HSE run on Ag3SbBr2F6 (space group C2/m, No. 12) finished: calculated band gap = 2.76 eV
HSE run on Zn2TiSnO6 (space group R3, No. 146) finished: calculated band gap = 4.50 eV
r²SCAN+rVV10 run on Al3Pt (space group Pm-3m, No. 221) finished: calculated band gap = 0.00 eV
HSE run on Cu2MnHfS4 (space group I-42m, No. 121) finished: calculated band gap = 2.67 eV